First-principles data

ScIn3S6 in R3 by r2SCAN+rVV10 -> E_f -1.1 eV/atom
Cr8La20C12Te7 in Fm-3m, no. 225 by r2SCAN -> E_f -0.8 eV/atom
NiGeRuO5 in P-1, no. 2 by r2SCAN+U -> E_f -1.4 eV/atom
LiPaI6 in C2 by r2SCAN+rVV10 -> E_f -1.1 eV/atom